First-principles data

Ba<sub>3</sub>Pd<sub>4</sub>P<sub>4</sub> (Pmmm)
functional: DFT-r2SCAN
energy above the convex hull: 28 meV atom⁻¹
cohesive energy E<sub>c</sub>: 4.26 eV atom⁻¹
total DOS at the Fermi energy: 0.29 per eV per atom
bare linear specific-heat coefficient γ<sub>b</sub>: 7.6 mJ/(mol K²)
ρ<sub>calc</sub>: 6.70 g cm⁻³

NbGeAs (P4/nmm), (100) surface, 5.3 Å film
functional: PBEsol+DMFT
electronic specific-heat coefficient γ: 7.509 mJ/(mol K²)

PdPtGe (I-4m2), (100) face, t<sub>film</sub> = 4.0 Å
functional: PBEsol+DMFT
electronic specific-heat coefficient γ: 3.810 mJ/(mol K²)

Ca<sub>4</sub>Pd<sub>2</sub>N (I4/mmm)
functional: DFT-r2SCAN
energy above the convex hull: 108 meV atom⁻¹
cohesive energy E<sub>c</sub>: 3.71 eV atom⁻¹
total DOS at the Fermi energy: 0.48 per eV per atom
bare linear specific-heat coefficient γ<sub>b</sub>: 7.84 mJ/(mol K²)
ρ<sub>calc</sub>: 3.94 g cm⁻³

NiCu2P (R3m)
functional: DFT-r2SCAN
energy above the convex hull: 106 meV atom⁻¹
cohesive energy E<sub>c</sub>: 4.10 eV atom⁻¹
total DOS at the Fermi energy: 0.42 per eV per atom
bare linear specific-heat coefficient γ<sub>b</sub>: 3.96 mJ/(mol K²)
ρ<sub>calc</sub>: 7.47 g cm⁻³

CuGa<sub>3</sub>P<sub>2</sub>Se<sub>2</sub> (P-4m2)
functional: a learned potential, quasi-harmonic to first order, at constant pressure, without any electrons' part, on a structure that the potential relaxed and DFT didn't
constant-pressure heat capacity at 300 K from a machine-learning potential: 181.6 J/(mol K)

Ca<sub>2</sub>CuAu<sub>3</sub>Al<sub>4</sub> (P-4m2)
functional: DFT-r2SCAN
energy above the convex hull: 33 meV atom⁻¹
cohesive energy E<sub>c</sub>: 3.87 eV atom⁻¹
total DOS at the Fermi energy: 0.40 per eV per atom
bare linear specific-heat coefficient γ<sub>b</sub>: 9.5 mJ/(mol K²)
ρ<sub>calc</sub>: 7.16 g cm⁻³
heat of formation with spin-orbit effects included: -0.627 eV atom⁻¹

Cu3InO3 (P2/c)
functional: PET-MAD, harmonic, on a structure that the potential relaxed and DFT didn't
edge ratio ν<sub>high</sub>/ν<sub>low</sub> of the lowest-lying vibrational band gap predicted by an ML potential (1 for a gapless spectrum): 1
zero-point energy from a machine-learned potential: 52.4 meV atom⁻¹
vibrational contribution to the entropy at T = 298 K (ML potential): 196.7 J/(mol K)

cesium thiocyanate (CsSCN) (Pnma)
functional: r2SCAN+rVV10
isochoric molar heat capacity at 50 K: 40.4 J/(mol K)
isochoric molar heat capacity at 100 K: 57.6 J/(mol K)
isochoric molar heat capacity at 200 K: 71.2 J/(mol K)
isochoric molar heat capacity at 298 K: 78.4 J/(mol K)
isochoric molar heat capacity at 600 K: 88.8 J/(mol K)
isochoric molar heat capacity at 1000 K: 94.0 J/(mol K)

Ca<sub>3</sub>GeSe<sub>4</sub> (Pmm2)
functional: r2SCAN+rVV10
isochoric molar heat capacity at 50 K: 69.6 J/(mol K)
isochoric molar heat capacity at 100 K: 140.0 J/(mol K)
isochoric molar heat capacity at 200 K: 180.8 J/(mol K)
isochoric molar heat capacity at 298 K: 190.4 J/(mol K)
isochoric molar heat capacity at 600 K: 197.6 J/(mol K)
isochoric molar heat capacity at 1000 K: 198.4 J/(mol K)

YHfNi<sub>2</sub> (P4/mmm)
functional: DFT-r2SCAN
energy above the convex hull: 54 meV atom⁻¹
cohesive energy E<sub>c</sub>: 5.33 eV atom⁻¹
total DOS at the Fermi energy: 0.85 per eV per atom
bare linear specific-heat coefficient γ<sub>b</sub>: 8.00 mJ/(mol K²)
ρ<sub>calc</sub>: 9.13 g cm⁻³
heat of formation with spin-orbit effects included: -0.389 eV atom⁻¹

Ba<sub>4</sub>NiBiO<sub>8</sub> (Cmmm), uniaxial strain ∥ [001]: +4.5%, transverse dimensions constant
functional: PBEsol+DMFT
electronic specific-heat coefficient γ: 17.42 mJ/(mol K²)